- ordered TiGe<sub>0.25</sub>Si<sub>1.75</sub> (space group I2<sub>1</sub>2<sub>1</sub>2<sub>1</sub>), neutral germanium monovacancy, Ge-rich: r2SCAN unrelaxed defect formation energy 2.35 eV, change in total magnetic moment 0.0 μ_B
- Mg<sub>2</sub>Co<sub>2</sub>AgZn<sub>5</sub> (space group P4/mbm), neutral cobalt monovacancy, Co-rich: r2SCAN unrelaxed defect formation energy 0.19 eV, change in total magnetic moment 1.6 μ_B
- MgScZr2N4 (space group Imma), neutral Zr vacancy, site 4d at 0.25 0.25 0.75, Zr-rich: r2SCAN unrelaxed defect formation energy 6.56 eV, change in total magnetic moment 0.0 μ_B
- Sn5Te7 (space group P-3m1), neutral Te vacancy, site 2d at 1/3 2/3 0.65, Te-rich: r²SCAN+rVV10 unrelaxed defect formation energy 1.35 eV
- Gd2SiO5 (space group P21/c), neutral Si vacancy, Si-rich: r2SCAN unrelaxed defect formation energy 15.33 eV, change in total magnetic moment 2 μ_B
- W<sub>2</sub>Fe<sub>5</sub>SiB<sub>2</sub> (space group P4/mbm), neutral iron monovacancy, site 2c at 0 0.5 0.5, Fe-rich: r2SCAN unrelaxed defect formation energy 1.75 eV, change in total magnetic moment 0.2 μ_B
- Er<sub>4</sub>Rh<sub>7</sub>Ge<sub>6</sub> (space group Im-3m), neutral germanium monovacancy, Ge-rich: r2SCAN unrelaxed defect formation energy 3.08 eV, net magnetic moment change without the 4f contribution 0.0 μ_B
- zinc-blende MgTe, neutral tellurium monovacancy, Te-rich: r²SCAN+rVV10 unrelaxed defect formation energy 4.51 eV, change in total magnetic moment 0.0 μ_B
- K<sub>4</sub>Ho<sub>3</sub>BiTe<sub>8</sub> (space group R-3m), neutral holmium monovacancy, Ho-rich: r²SCAN+rVV10 unrelaxed defect formation energy 7.66 eV, net magnetic moment change without the 4f contribution 1 μ_B
- Zr3Te (space group I-4), neutral Zr vacancy, site 8g at 0.02 0.14 0.23, Zr-rich: r2SCAN unrelaxed defect formation energy 1.47 eV, change in total magnetic moment 0.0 μ_B
- Ta<sub>9</sub>VO<sub>25</sub> (space group I-4), neutral oxygen monovacancy, site 8g at 0.06 0.43 0.49, O-rich: r2SCAN unrelaxed defect formation energy 5.73 eV, change in total magnetic moment 2 μ_B
- Ba<sub>2</sub>NF (space group R-3m), neutral fluorine monovacancy, F-rich: r2SCAN unrelaxed defect formation energy 6.36 eV, change in total magnetic moment 1 μ_B
- MgPt<sub>5</sub>As (space group P4/mmm), neutral arsenic monovacancy, As-rich: r2SCAN unrelaxed defect formation energy 3.73 eV, change in total magnetic moment 0.0 μ_B
- ziesite (Cu<sub>2</sub>V<sub>2</sub>O<sub>7</sub>), neutral oxygen monovacancy, site 8f at 0.23 0.1 0.86, O-rich: r2SCAN unrelaxed defect formation energy 4.27 eV, change in total magnetic moment 2 μ_B
- Bi<sub>3</sub>SbSe<sub>6</sub> (space group P2<sub>1</sub>/m), neutral selenium monovacancy, site 2e at 0.23 0.25 0.26, Se-rich: r²SCAN+rVV10 unrelaxed defect formation energy 1.98 eV, change in total magnetic moment 0.0 μ_B
- AgCr<sub>2</sub>S<sub>4</sub> (space group Fd-3m), neutral sulfur monovacancy, S-rich: r2SCAN unrelaxed defect formation energy 2.12 eV, change in total magnetic moment 1.1 μ_B
- Mn<sub>2</sub>Ga<sub>5</sub> (space group P4/mbm), neutral gallium monovacancy, site 2c at 0 0.5 0.5, Ga-rich: r2SCAN unrelaxed defect formation energy 1.21 eV, change in total magnetic moment -0.1 μ_B
- monoclinic NiCo<sub>2</sub>Se<sub>4</sub>, neutral cobalt monovacancy, Co-rich: r2SCAN unrelaxed defect formation energy 1.44 eV
- La<sub>2</sub>Cu(SeO<sub>3</sub>)<sub>4</sub> (space group P2<sub>1</sub>/c), neutral oxygen monovacancy, site 4e at 0.06 0.11 0.83, O-rich: r2SCAN unrelaxed defect formation energy 2.71 eV, change in total magnetic moment 0.0 μ_B
- Sc<sub>2</sub>Au<sub>2</sub>Sn (space group P4/mbm), neutral tin monovacancy, Sn-rich: r2SCAN (remark: Another defect let the crystal relax to a form that is 11 meV per atom lower, so the crystal is unstable at 0 K, and these numbers are for the undistorted form) unrelaxed defect formation energy 2.22 eV, change in total magnetic moment 0.0 μ_B
- perovskite GdNiO<sub>3</sub> (space group Pnma), neutral gadolinium monovacancy, Gd-rich: r²SCAN+U unrelaxed defect formation energy 13.97 eV
- Sb2AsS2 (space group C2/m), neutral S vacancy, site 4i at 0.4 0 0.07, S-rich: r²SCAN+rVV10 unrelaxed defect formation energy 1.97 eV, change in total magnetic moment 0.0 μ_B
- Hf6Pd7Al16 (space group Fm-3m), neutral Hf vacancy, Hf-rich: r2SCAN unrelaxed defect formation energy 3.57 eV, change in total magnetic moment 0.0 μ_B
- CaZnSn (space group P6<sub>3</sub>mc), neutral tin monovacancy, Sn-rich: r2SCAN unrelaxed defect formation energy 2.78 eV